Computed values

DFT-r2SCAN run on Zn9Pd3Ba [C2/m] finished: barium 5d density of states at the Fermi energy per eV per barium atom = 1.03, palladium 4d density of states at the Fermi energy per eV per palladium atom = 0.20, zinc 3d density of states at the Fermi energy per eV per zinc atom = 0.008
DFT-r2SCAN run on Ga2Zn4Sr [Cmmm] finished: strontium 4d density of states at the Fermi energy per eV per strontium atom = 0.38, zinc 3d density of states at the Fermi energy per eV per zinc atom = 0.009, gallium 4s density of states at the Fermi energy per eV per gallium atom = 0.048, gallium 4p density of states at the Fermi energy per eV per gallium atom = 0.38
DFT-r2SCAN run on Cu2Ca3Ge4 [C2/m] finished: calcium 3d density of states at the Fermi energy per eV per calcium atom = 0.35, copper 3d density of states at the Fermi energy per eV per copper atom = 0.13, germanium 4s density of states at the Fermi energy per eV per germanium atom = 0.016, germanium 4p density of states at the Fermi energy per eV per germanium atom = 0.41
DFT-r2SCAN run on RuLa2Ca2 [P4/mmm] finished: calcium 3d density of states at the Fermi energy per eV per calcium atom = 0.39, lanthanum 5d density of states at the Fermi energy per eV per lanthanum atom = 0.93, lanthanum 4f density of states at the Fermi energy per eV per lanthanum atom = 0.067, ruthenium 4d density of states at the Fermi energy per eV per ruthenium atom = 0.20